Calculated properties

Formula; Symmetry; Theory; Remark; Formation enthalpy [eV/atom]; expt.
Ca2PdO3; Immm; r²SCAN; -; -2.33; -
Sr2Au4ZnGaIn2; C222; r²SCAN; -; -0.59; -
Pd2Pb; P63/mmc; SCAN; doubtful: it includes the strain energy of another functional's geometry; -0.22; -
VNO2F6; Cmmm; vdW-DF2; -; -2.15; -
CsLaTeS; R3m; r²SCAN+rVV10; -; -1.95; -
TaMnCoRu; F-43m; r²SCAN; -; -0.31; -
Cu2NiBr8; P-1; r²SCAN+U+rVV10; -; -0.34; -
wurtzite ZnO; -; BLYP; -; -1.53; formation enthalpy = -348.28 kJ/mol (zincite, 298 K)
Co2PdMn4; I4mm; PBEsol; "not the ground state; doubtful"; 0.04; -
Pt2PdSi; Cmcm; r²SCAN; -; -0.58; -
ScZr4; I4/m; HSE06; -; 0.08; -
BaTb2S4; Pnma; r²SCAN+rVV10; -; -2.51; -